According to r²SCAN, calcium indium sulfide [Cmcm] has a m_h* (∥ a) of 1.3 m0, a m*_h,b of 1.5 m0 and a hole mass parallel to the c-axis of 1.7 m0. At the HSE06 + SOC level, electrons in SrAg2GeSeS3 [P1] shows a peak relaxation-time-normalized power factor at 300 K with S at least 100 μV K⁻¹ in absolute value of 2.2 ×10¹⁰ W/(m K² s), a peak relaxation-time-normalized power factor at 600 K with S at least 100 μV K⁻¹ in absolute value of 10 ×10¹⁰ W/(m K² s) and a peak relaxation-time-normalized power factor at 900 K with S at least 100 μV K⁻¹ in absolute value of 26 ×10¹⁰ W/(m K² s). At the r2SCAN+rVV10 shifted to the HSE06 gap level, C14H8N2S2 [P21/c] shows a direct optical absorption onset E_onset at 1 μm⁻¹ of 2.88 eV, a computed optical absorption onset relative to E_g of 0.01 eV, a direct optical absorption onset E_onset at 10 μm⁻¹ of 3.02 eV, a direct optical absorption coefficient α at λ = 589 nm of 0.00 per μm and a limiting efficiency of a 0.5-micrometre-thick solar cell based on the direct absorption spectrum of 6.0 %. At the r²SCAN level, the manganese antimonide Mn3Sb [I4/mmm] shows a G-modulus of 53 GPa and a Young modulus of 130 GPa.